We ran DFT-LDA on CoRu2Cu in P4/mmm (remark: another spin order may be lower) and found that its magnetic moment is 0.73 μB/formula unit.
We ran r²SCAN on BaP2N4 in I-4m2 and found that its net moment is 0.00 μB/formula unit.
When RuBi2 in Pnnm is calculated with r2SCAN+rVV10, the total spin moment per formula unit is 0.00 μB.
When Cu3Te2 in P21/m is calculated with r²SCAN, the net magnetic moment per formula unit is 0.00 μB.